r2SCAN+U shifted to the HSE06 gap run on LaV(PO₄)₂ (C2) finished: direct absorption edge (α = 1 μm⁻¹) = 5.10 eV, calculated blueshift of the absorption onset from the bandgap = 1.65 eV, direct absorption edge (α = 10 μm⁻¹) = 5.55 eV, direct optical absorption coefficient α at λ = 589 nm = 0.00 per μm, ideal solar conversion efficiency of a 0.5 micron thick PV cell without phonon-assisted absorption = 0.2 %
r2SCAN+U run on FeWO3F2 (Cmcm) finished: second-order elastic constant C44 = 90.4 GPa, second-order elastic constant C55 = 39.5 GPa, second-order elastic constant C66 = 38.0 GPa
SCAN run on W4Pd (Fmmm) (remark: doubtful: it includes the strain energy of another functional's geometry) finished: formation energy = 0.1 eV/atom
r2SCAN+D3(BJ) run on NbPt₂S₂Se₄ (P3m1) finished: ρ = 7.528 g/cm^3, average nearest-neighbor distance ⟨d_NN⟩ = 2.489 Å, lattice parameter a = 3.595 Å, c lattice constant = 17.01 Å, average distance from the Nb site to its 6 nearest neighbors = 2.569 Å
HSE06 run on CuMgInTe₃ (copper magnesium indium telluride) (I4̄2d) finished: calculated bandgap = 1.5 eV
r2SCAN run on La₄Zn₂O (lanthanum zinc oxide) (I4/mmm) finished: B_0 = 58 GPa
r2SCAN run on Mn2CuGa (Fm-3m) finished: stabilisation energy of non-collinear magnetic order with respect to the lowest-energy collinear order = 71.2 meV per magnetic atom, energy lowering due to spin noncollinearity with the structure frozen = 65.8 meV per magnetic atom, noncoplanar stabilization energy relative to the most stable coplanar or collinear spin configuration = 0.0 meV per magnetic atom, energy gain of the lowest magnetic state found (collinear or noncollinear) over the trial's own order = 71.2 meV per magnetic atom, ∠(S_i, S_j) for the closest spins that are neither parallel nor antiparallel = 99 degrees, net moment per magnetic atom from an unconstrained noncollinear calculation = 2.42 Bohr magnetons
r2SCAN run on BaScSe₂F (P4/mmm), absolute temperature 600 K finished: median mean free path of heat carriers = 3.8 nm, median phonon group velocity (heat-carrying modes) = 2.7 km/s, median lifetime of heat-carrying phonons = 1.0 ps
r2SCAN run on intermetallic La₆Rh₃Ag (P2₁/m) finished: La 5d orbital occupancy per atom = 2.1, occupied La 5d band centre relative to E_F = -1.88 eV, La 4f orbital occupancy per atom = 0.2, occupied La 4f band centre relative to E_F = -2.15 eV, Rh 4d orbital occupancy per atom = 8.3, occupied Rh 4d band centre relative to E_F = -2.75 eV
HSE06 run on Ba₃Ti₃O₈ (barium titanium oxide) (P1̄) finished: calculated E_g (direct) = 0.97 eV
AM05 run on intermetallic LuNi (Pnma) finished: lattice parameter a = 6.817 Å, unit-cell edge length b = 4.015 Å, c lattice constant = 5.264 Å
r2SCAN+U run on GdCrIrO6 (P-31c) finished: effective hole mass parallel to the ab plane = 2.2 m₀, hole effective mass along [001] = 1.6 m₀
HSE06 + SOC run on KH₂PO₄ (P1̄), holes in the valence band (remark: The holes are so heavy that they may hop rather than move in bands, which the calculation assumes) finished: peak relaxation-time-normalized power factor at 300 K = 3.3 ×10¹⁰ W/(m K² s), peak relaxation-time-normalized power factor at 600 K = 3.1 ×10¹⁰ W/(m K² s), peak relaxation-time-normalized power factor at 900 K = 2.9 ×10¹⁰ W/(m K² s)
HSE06 run on MnIrCoAl (F-43m), (110) surface, 8.3 Å film (remark: doubtful: it includes the strain energy of another functional's geometry) finished: surface formation energy = 1.9 J/m^2
r2SCAN run on c-BN finished: conduction-band effective mass = 0.38 m₀
r2SCAN+rVV10 with HSE06 band edges run on Ca₂Sn (100) on a Na₂S (111) substrate finished: VBO (film − the substrate) = 3.77 eV, CBO (film − the substrate) = 0.563 eV
r2SCAN run on intermetallic Mo₂Ga₅ (P4/mbm) finished: unscreened intraband plasma energy = 3.29 eV, minimum Drude plasma frequency over polarization directions = 3.07 eV, lowest volume plasmon energy E_p = 17.82 eV, percentage of solar radiation absorbed by an opaque slab = 44 %, visible transmittance T_vis at a film thickness of 10 nm = 25 %, spectral width of the hyperbolic regime = 0.00 eV
r2SCAN+rVV10 run on C4H12CoN2O6S2 (P21/c) finished: bulk/shear modulus ratio = 1.71, longitudinal speed of sound = 4.36 km/s, S-wave velocity V_S = 2.50 km/s, Debye-averaged speed of sound = 2.78 km/s, θ_D = 401 K, minimum lattice thermal conductivity κ_min = 1.2 W/(m K)
r2SCAN, for the best-conducting or the mean polarisation run on Mo₁₂NiSi₃ (molybdenum nickel silicide) (Fm3̄) (remark: above a zero of ε1 at 0.26 eV that is too damped to count) finished: lowest plasmon energy for the most conductive or the average polarisation = 23.02 eV
r2SCAN+rVV10 run on C18H17NO4 (P21) finished: mean atoms-in-molecules (AIM) basin volume for C = 9.6 Å3, mean atoms-in-molecules (AIM) basin volume for H = 6.5 Å3, mean atoms-in-molecules (AIM) basin volume for O = 16.6 Å3, mean atoms-in-molecules (AIM) basin volume for N = 11.3 Å3
r2SCAN+rVV10 run on In₂B₄PSb₅ (P3m1), -1.5% (0001) biaxial strain finished: density of electronic states g(E) within roughly 0.4 eV on either side of the Fermi level = 0.293 states/eV per atom, average in-plane stress (σ_xx + σ_yy)/2 (tensile > 0) = -1.355 GPa
PBEsol run on Cd₅HgTe₆ (cadmium mercury telluride) (R3), V_Te⁰ (site 3 of 4), 24-atom supercell, referenced to the pure elements finished: formation enthalpy = 2.2 eV
rev-vdW-DF2 run on ordered PtS₁.₆Se₀.₄ (P3̄m1), Sb_Se, substituted fraction x = 1/6 finished: calculated HOMO-LUMO energy gap ΔE_HL = 0.000 eV
r2SCAN run on Sr₃DyRhO₆ (strontium dysprosium rhodium oxide) (R3̄c), absolute temperature 600 K finished: cutoff frequency for 50% of the phonon heat transport in 100 nm grains = 76 1/cm, cutoff frequency for 90% of the phonon heat transport in 100 nm grains = 202 1/cm